Q: What does r2SCAN meta-GGA give for BaCu2SiS3Se (P1, #1)?
A: The unit cell volume is 184.4 Å³, the number of formula units Z is 1 and the volume per atom is 23.04 Å³.

Task: estimate the r2SCAN meta-GGA result for Pt2AgS4 (P2/m, #10).
Answer: conventional cell volume (Z = 2) 272.5 Å³

Task: estimate the MACE-MPA-0 (machine-learned potential) result for AuInTe2 (P3m1, #156).
Answer: cell volume V (4 atoms) 143.8 Å³ and volume per atom 35.96 Å³

Q: What does r2SCAN meta-GGA give for AlPb2TaO6 (Fm-3m, #225)?
A: The cell volume is 483.7 Å³ and the number of formula units Z is 4.

Q: What does HSE06+D3(BJ) give for TaReS3Te (P3m1, #156)?
A: The cell volume (6 atoms) is 114.8 Å³.

Q: What does r2SCAN meta-GGA give for Sc3BeSi5 (P-62m, #189)?
A: The unit cell volume is 144.0 Å³ and the number of atoms in the cell is 9.

Task: estimate the r2SCAN+rVV10 result for Na4Se5S (Cm, #8).
Answer: conventional cell volume 474.2 Å³ and number of formula units Z 2

Task: estimate the CHGNet 0.3.0 (machine-learned potential) result for CrTiSi3C5 (P3m1).
Answer: unit cell volume 109.3 Å³ and number of formula units Z 1

Task: estimate the r2SCAN meta-GGA result for LaBiO4 (P21/c, #14).
Answer: volume of the conventional unit cell 358.3 Å³, number of formula units Z 4 and volume per atom 14.93 Å³

Task: estimate the MACE-MPA-0 (machine-learned potential) result for VWMoSi6 (Fmm2, #42).
Answer: unit-cell volume 479.2 Å³ and number of formula units Z 4

Task: estimate the PBE+U result for BaPrMn2O6 (P4/mmm).
Answer: unit cell volume (Z = 1) 122.6 Å³

Q: What does r2SCAN meta-GGA give for La7Nb3W4O30 (P-1, #2)?
A: The conventional cell volume (44 atoms) is 581.2 Å³.

Q: What does DFT-LDA give for LaInSiSn (Pmmm, #47)?
A: The volume of the conventional unit cell (Z = 1) is 93.64 Å³.

Q: What does r2SCAN meta-GGA give for ZrSnSi2SO7 (Cm, #8)?
A: The unit cell volume (24 atoms) is 303.9 Å³.

Task: estimate the r2SCAN meta-GGA result for LiLa2NbO6 (R3, #146) (remark: doubtful).
Answer: unit cell volume (hexagonal axes) 379.1 Å³ and number of formula units Z 3

Task: estimate the DFT (PBEsol) result for LaCuN (P4/nmm).
Answer: unit cell volume (6 atoms) 98.62 Å³ and volume per atom 16.44 Å³

Q: What does PET-OMat-S (machine-learned potential) give for InTiAs2 (P3m1, #156)?
A: The conventional cell volume is 108.4 Å³, the number of formula units Z is 1 and the volume per atom is 27.11 Å³.

Task: estimate the r2SCAN meta-GGA result for V8Al3Ga (Immm).
Answer: unit cell volume 334.9 Å³ and number of atoms in the cell 24

Q: What does MACE-MPA-0 (machine-learned potential) give for SnGeSe4 (Cmmm, #65)?
A: The unit-cell volume is 316.0 Å³, the number of formula units Z is 2 and the volume per atom is 26.33 Å³.

Task: estimate the r2SCAN meta-GGA result for Mg3Au (I-4, #82).
Answer: volume of the unit cell 649.6 Å³, number of atoms in the cell 32 and volume per atom 20.30 Å³

Q: What does r2SCAN meta-GGA give for Mn2BiSb (P-6m2, #187)?
A: The cell volume V (Z = 1) is 92.08 Å³.

Q: What does rigid-ion Morse (force field) give for Ba3Ti2O7 (Imm2, #44) (remark: doubtful)?
A: The unit-cell volume is 342.7 Å³, the number of atoms in the cell is 24 and the volume per atom is 14.28 Å³.

Q: What does r2SCAN meta-GGA give for cubic perovskite potassium tantalate?
A: The cell volume (Z = 1) is 63.53 Å³ and the volume per atom is 12.71 Å³.

Q: What does HSE06 hybrid DFT give for MgTaOs2 (P4/mmm, #123)?
A: The unit cell volume (4 atoms) is 61.38 Å³.